compound & symmetry & functional & result \\
\hline
cubic TiCl₂ & Fm3̄m, No. 225 & PET-OMat-S (machine-learned potential) & conventional cell volume (Z = 4) 245.4 Å³ \\
LaSc2F3At6 & Cm & DFT-LDA & cell volume (24 atoms) 659.4 Å³ \\
rhombohedral CaTaN₂ & R3̄m, No. 166 & r2SCAN meta-GGA & cell volume V (hexagonal axes, 12 atoms) 144.0 Å³; volume per atom 12.00 Å³ \\
Ba3Ru2O7 & I4/mmm & GGA-PBE & conventional cell volume 354.2 Å³; number of atoms in the cell 24 \\
orthorhombic Y₂PtAl & Amm2, No. 38 & r2SCAN meta-GGA & unit cell volume 187.7 Å³; number of formula units Z 2 \\
monoclinic ordered In₀.₂Ga₀.₄Al₀.₄P & Cm, No. 8 & PET-MAD-S 1.6+D3(BJ) (machine-learned potential) & unit cell volume (20 atoms) 420.7 Å³ \\
monoclinic SnGe₂O₆ & C2, No. 5 & rSCAN & cell volume V 263.9 Å³; number of atoms in the cell 18; volume per atom 14.66 Å³ \\
SrZnOTe & P63mc & vdW-DF2 & volume of the unit cell 204.7 Å³; number of formula units Z 2 \\
LiTaO3 & P21/c & r2SCAN meta-GGA & unit cell volume 670.2 Å³; number of formula units Z 12 \\
tetragonal Cs₂MnCrCl₆ & I4/mmm, No. 139 & r²SCAN+rVV10 & unit cell volume 523.4 Å³; number of formula units Z 2 \\
tetragonal Sr₃Ru₂O₇ & I4/mmm, No. 139 & GGA-PBEsol & unit cell volume (Z = 2) 309.1 Å³ \\
cubic ordered Al₀.₁₂₅In₀.₁₂₅Ga₀.₇₅Sb & F4̄3m, No. 216 & GGA-PBE & conventional cell volume (64 atoms) 1966 Å³; volume per atom 30.71 Å³ \\
monoclinic Cd₂Cr₂MnO₈ & Cm, No. 8 & PBE+U & unit cell volume 695.2 Å³; number of formula units Z 4 \\
SrZnAl2S5 & P21 & r2SCAN meta-GGA & unit cell volume 1749 Å³; number of formula units Z 8; volume per atom 24.29 Å³ \\
MgHgO2 & R-3m & r²SCANh & volume of the unit cell (hexagonal axes) 158.9 Å³; number of formula units Z 3 \\
trigonal Y₄B₃ & P3̄m1, No. 164 & r2SCAN meta-GGA & cell volume (14 atoms) 267.0 Å³; volume per atom 19.07 Å³ \\
Tl2MgBr2Cl2 & I4/mmm & PET-MAD-S 1.6 (machine-learned potential) & volume of the conventional unit cell (Z = 2) 413.0 Å³; volume per atom 29.50 Å³ \\
tetragonal ordered Mg₀.₈Zn₀.₂O & I4/m, No. 87 & r2SCAN meta-GGA & unit cell volume (20 atoms) 187.6 Å³; volume per atom 9.380 Å³ \\
hexagonal PuCl₃ & P6₃/m, No. 176 & GGA-PBEsol & conventional cell volume 189.9 Å³; number of atoms in the cell 8; volume per atom 23.73 Å³ \\
KICl4 & I4/mcm & r2SCAN meta-GGA & conventional cell volume (Z = 4) 767.5 Å³ \\
orthorhombic AuGa₃ & Amm2, No. 38 & GGA-PBEsol & cell volume (Z = 2) 140.4 Å³; volume per atom 17.55 Å³ \\
CaMg3Nb2N6 & P1 & TPSS & cell volume V 158.7 Å³; number of atoms in the cell 12 \\
hexagonal Fe₃GaC₂ & P6₃/mmc, No. 194 & PET-OMat-S (machine-learned potential) & cell volume V 117.7 Å³; number of formula units Z 2 \\
orthorhombic In₅AlAs₄N₂ & Pmm2, No. 25 & r2SCAN meta-GGA & unit cell volume 267.3 Å³; number of formula units Z 1; volume per atom 22.27 Å³ \\